- KGdGeS4 in P21, at 600 K: r2SCAN+rVV10 median speed (heat carriers along the worst direction) 1.1 km/s, median lifetime (heat carriers along the worst direction) 5.9 ps
- SrCa(CO3)2 in Pmc21, at 300 K: r2SCAN meta-GGA median speed (heat carriers) 2.6 km/s
- NiPtS4 in P2/m, at 300 K: r2SCAN+rVV10 median speed (heat carriers along the best direction) 2.9 km/s, median lifetime (heat carriers along the best direction) 44 ps
- ScSbSe3 in R3m, at 300 K: r2SCAN+rVV10 median speed (heat carriers along the worst direction) 1.6 km/s, median lifetime (heat carriers along the worst direction) 81 ps